Computed values

TiTe3(10-1) (space group P2_1/m) / rev-vdW-DF2 / surface energy per unit area: 0.28 J/m²
Nb3Mn (space group Pm-3n) / r²SCAN / site magnetic moment (max.): 3.40 μB / J_s: 0.33 T / magnitude of the spin polarization at the Fermi level: 15 % / magnetic energy difference ΔE = E_other − E_FM (lowest-energy other order): 94 meV per magnetic atom
Ba2AuAs (space group Fm-3m) / DD-r2SCANH / calculated direct gap E_g,dir: 1.291 eV
Ba4SiGeO8 (space group Pmn21) / GGA-PBEsol / average ε_∞: 3.733 / n_avg (long-wavelength limit, mean over directions): 1.932
MnFe2 (space group I4_1/amd) / r²SCAN / largest sphere-integrated spin magnetic moment: 3.49 μB / altermagnetic stabilisation energy, min E_other − min E_AM: -82 meV per magnetic atom
Zn5SnS5Se (space group Pm) / PET-OMat-S (machine-learned potential) / bulk modulus: 50 GPa
film of Ag(110) on ZnSiAs2(101) / r2SCAN+rVV10 with HSE06 band edges (remark: this method failed a lab check: a barrier's change between two metals on one substrate) / n-type Schottky barrier: 1.33 eV / p-type Schottky barrier: 0.36 eV
MgPt6B3 (space group Cm) / r²SCAN / average QTAIM charge of Mg: 1.67 e / average QTAIM charge of Pt: -0.52 e / average QTAIM charge of B: 0.48 e
tavorite-type LiCo(SO4)F / r2SCAN+U / rms displacement of Li along the a axis at 298 K: 0.110 angstrom / root-mean-square displacement of lithium atoms along b at 298 K: 0.122 angstrom / rms vibrational amplitude of lithium in the c direction at 298 K: 0.153 angstrom / rms displacement of Co along the a axis at 298 K: 0.085 angstrom / root-mean-square displacement of cobalt atoms along b at 298 K: 0.087 angstrom / rms vibrational amplitude of cobalt in the c direction at 298 K: 0.081 angstrom
Ir2HfGa (space group I4/mmm) / GGA-PBEsol / enthalpy of formation: -0.80 eV per atom
CsAg3ZrSe4 (space group P-43m) / HSE / calculated E_g: 2.09 eV
CeSiO4 (space group I4_1/amd), niobium replacing cerium / r2SCAN with HSE06 band edges (remark: further charges may be stable) / 0–0 transition energy for hole capture starting from charge state 0: 2.48 eV / relaxation energy for hole capture in charge state 0: 0.51 eV / mean phonon energy ħω for hole capture at q = 0: 75 meV / Huang–Rhys factor (lower bound) for hole capture in the 0 charge state: 6.8 / classical barrier ΔE_b for non-radiative hole capture in the 0 charge state: 1.88 eV / PL band maximum ħω_max for radiative capture of a VBM hole in charge state 0: 1.96 eV